Simulation summary

With PBE, we obtain for sphalerite-type CuF a unit cell volume of 116.9 Å³, a number of formula units Z of 4 and a volume per atom of 14.61 Å³.

With r2SCAN, we obtain for HP-Bi2O3 (P31c) a unit-cell volume of 321.0 Å³ and a number of formula units Z of 4.